When GeSi4C5 (I-4m2) is calculated with DFT-r2SCAN, the unit-cell volume is 212.7 Å³, the number of formula units Z is 2 and the volume per atom is 10.64 Å³.
When Cu2 Hf2 Ni3 (C2/m) is calculated with DFT-r2SCAN, the conventional cell volume is 193.1 Å³ and the number of formula units Z is 2.